Calculated properties

AuCu3-type GdSn3 | DFT-r2SCAN | energy above hull 46 meV/atom | cohesive energy 3.87 eV/atom | states at Fermi level 0.58 per eV per atom | unenhanced Sommerfeld coefficient 5.48 mJ/(mol K²) | density 8.19 g/cm³ | formation energy with spin-orbit coupling -0.419 eV/atom [lab value: formation enthalpy = -49.65 kcal/mol (AuCu3 type)]
La3Pt7Ga4 (C2/m, #12) | DFT-r2SCAN | energy above hull 26 meV/atom | cohesive energy 5.54 eV/atom | states at Fermi level 0.38 per eV per atom | unenhanced Sommerfeld coefficient 12.3 mJ/(mol K²) | density 12.68 g/cm³ | formation energy with spin-orbit coupling -1.021 eV/atom
Ti2TaBi (P4/mmm, #123) | DFT-r2SCAN | energy above hull 73 meV/atom | cohesive energy 5.02 eV/atom | states at Fermi level 0.75 per eV per atom | unenhanced Sommerfeld coefficient 7.04 mJ/(mol K²) | density 10.72 g/cm³ | formation energy with spin-orbit coupling -0.088 eV/atom
BaAu4As3 (P4/mmm, #123) | DFT-r2SCAN | energy above hull 152 meV/atom | cohesive energy 3.33 eV/atom | states at Fermi level 0.27 per eV per atom | unenhanced Sommerfeld coefficient 5.12 mJ/(mol K²) | density 10.77 g/cm³ | formation energy with spin-orbit coupling -0.275 eV/atom
AuGaSn (F-43m, #216) | DFT-r2SCAN | energy above hull 51 meV/atom | cohesive energy 3.29 eV/atom | states at Fermi level 0.30 per eV per atom | unenhanced Sommerfeld coefficient 2.13 mJ/(mol K²) | density 9.66 g/cm³ | formation energy with spin-orbit coupling -0.131 eV/atom
GdLuCu2Ge2 (P3m1, #156) | DFT-r2SCAN | energy above hull 0.0 meV/atom | cohesive energy 4.70 eV/atom | states at Fermi level 0.15 per eV per atom | unenhanced Sommerfeld coefficient 2.10 mJ/(mol K²) | density 9.03 g/cm³
CaCu3Si2 (C2/m) | DFT-r2SCAN | energy above hull 57 meV/atom | cohesive energy 4.15 eV/atom | states at Fermi level 0.42 per eV per atom | unenhanced Sommerfeld coefficient 5.94 mJ/(mol K²) | density 5.07 g/cm³
Cr6NiIr5 (Immm) | DFT-r2SCAN | energy above hull 6 meV/atom | cohesive energy 5.30 eV/atom | states at Fermi level 1.17 per eV per atom | unenhanced Sommerfeld coefficient 33.0 mJ/(mol K²) | density 13.86 g/cm³ | formation energy with spin-orbit coupling -0.203 eV/atom
SrCaSn6 (P-6m2) | DFT-r2SCAN | energy above hull 91 meV/atom | cohesive energy 3.27 eV/atom | states at Fermi level 0.44 per eV per atom | unenhanced Sommerfeld coefficient 8.32 mJ/(mol K²) | density 6.11 g/cm³ | formation energy with spin-orbit coupling -0.340 eV/atom
MnNi2AgN (P4/mmm, #123) | DFT-r2SCAN | energy above hull 74 meV/atom | cohesive energy 4.20 eV/atom | states at Fermi level 0.33 per eV per atom | unenhanced Sommerfeld coefficient 3.90 mJ/(mol K²) | density 8.47 g/cm³
Ni7InGe2 (I4/mmm, #139) | DFT-r2SCAN | energy above hull 128 meV/atom | cohesive energy 4.38 eV/atom | states at Fermi level 0.40 per eV per atom | unenhanced Sommerfeld coefficient 9.4 mJ/(mol K²) | density 8.63 g/cm³
MnTa3Se8 (Imm2) | r2SCAN+rVV10 | energy above hull 47 meV/atom | cohesive energy 5.01 eV/atom | states at Fermi level 0.36 per eV per atom | unenhanced Sommerfeld coefficient 10.2 mJ/(mol K²) | density 7.82 g/cm³ | formation energy with spin-orbit coupling -0.830 eV/atom
Y2Zr3Ni4 (P21/c) | DFT-r2SCAN | energy above hull 49 meV/atom | cohesive energy 5.22 eV/atom | states at Fermi level 0.86 per eV per atom | unenhanced Sommerfeld coefficient 18.36 mJ/(mol K²) | density 6.67 g/cm³
AgCuSbTe3 (P21/m) | r2SCAN+rVV10 | energy above hull 48 meV/atom | cohesive energy 2.99 eV/atom | states at Fermi level 0.42 per eV per atom | unenhanced Sommerfeld coefficient 5.88 mJ/(mol K²) | density 7.01 g/cm³ | formation energy with spin-orbit coupling -0.046 eV/atom
W2Ir9Pd (P4/mmm, #123) | DFT-r2SCAN | energy above hull 26 meV/atom | cohesive energy 7.23 eV/atom | states at Fermi level 0.56 per eV per atom | unenhanced Sommerfeld coefficient 16.0 mJ/(mol K²) | density 21.09 g/cm³ | formation energy with spin-orbit coupling -0.217 eV/atom
HfNb3 (Cmcm, #63) | DFT-r2SCAN | energy above hull 57 meV/atom | cohesive energy 6.36 eV/atom | states at Fermi level 1.20 per eV per atom | unenhanced Sommerfeld coefficient 11.36 mJ/(mol K²) | density 9.98 g/cm³ | formation energy with spin-orbit coupling 0.054 eV/atom